| Formula | Method | Remark | Result |
|---|---|---|---|
| amorphous indium tin magnesium oxide (In0.66Sn0.2Mg0.14O1.53) | r2SCAN+rVV10 | a learned potential made the glass | mean Born effective charge of indium 3.28 e; mean Born effective charge of magnesium 2.08 e; mean Born effective charge of oxygen -2.12 e; mean Born effective charge of tin 3.95 e |
| a-As-S-Se-Ge (24 at.% S, 24 at.% Se and 23 at.% Ge, balance As) | r2SCAN+rVV10 | a learned potential made the glass | mean Born effective charge of arsenic 0.52 e; mean Born effective charge of germanium 2.42 e; mean Born effective charge of sulfur -1.63 e; mean Born effective charge of selenium -1.28 e |
| amorphous Al64La18Y18 oxide | r2SCAN+rVV10 | a learned potential made the glass | mean Born effective charge of aluminum 2.71 e; mean Born effective charge of lanthanum 3.96 e; mean Born effective charge of oxygen -2.07 e; mean Born effective charge of yttrium 3.65 e |
| a-SiB1.474C2.789 (2.455 g/cm3) | r2SCAN+rVV10 | a learned potential made the glass | mean Born effective charge of boron 1.24 e; mean Born effective charge of carbon -1.57 e; mean Born effective charge of silicon 2.53 e |
| amorphous silicon lanthanum boron oxide (Si0.5La0.4B0.1O1.75) | r2SCAN+rVV10 | a learned potential made the glass | mean Born effective charge of boron 2.17 e; mean Born effective charge of lanthanum 4.01 e; mean Born effective charge of oxygen -1.96 e; mean Born effective charge of silicon 3.23 e |
| a-ZTO (Zn:Sn = 71:29) | r2SCAN+rVV10 | a learned potential made the glass | mean Born effective charge of oxygen -2.07 e; mean Born effective charge of tin 3.94 e; mean Born effective charge of zinc 2.16 e |
| amorphous Sb34Ge6Se60 | r2SCAN+rVV10 | a learned potential made the glass | mean Born effective charge of germanium 2.50 e; mean Born effective charge of antimony 3.04 e; mean Born effective charge of selenium -1.98 e |
| a-Hf-La-O (cation ratio Hf:La = 93:7) | r2SCAN+rVV10 | a learned potential made the glass | mean Born effective charge of hafnium 4.97 e; mean Born effective charge of lanthanum 4.37 e; mean Born effective charge of oxygen -2.51 e |